First-principles data

monoclinic Rb2NaInCl4 (space group P2/m, No. 10) by PET-OMat-S (machine-learned potential) -> formation energy -1.74 eV/atom
monoclinic Fe4Pt4Pd2Mn5Ni (space group P2/m, No. 10) by DFT-PBEsol (remark: not the ground state) -> formation energy -0.02 eV/atom
TaSe2 (space group Cmce) by TM (remark: doubtful: it includes the strain energy of another functional's geometry) -> formation energy -0.84 eV/atom
tetragonal Ba2Pd4GaSn3 (space group P-4m2, No. 115) by DFT-r2SCAN -> formation energy -0.72 eV/atom